Calculations on hexagonal TaSi2(0001) on tetragonal AlInAs2(100) [zincblende (110)] with r²SCAN+rVV10 (remark: this method failed a lab check: work of separation) yield a work of separation per unit area of 1.57 J m⁻².